Calculated properties

Calculations on Bi2PtZr6 (P-62m, no. 189) with DFT-r2SCAN yield a cell volume (9 atoms) of 205.0 Å³ and a volume per atom of 22.78 Å³.